crystal	space group	method	heat of formation [eV/atom]
Li3LaBi2S6	No. 12	r2SCAN meta-GGA	-1.27
C10H7ClN4	P-1	r2SCAN+rVV10	0.05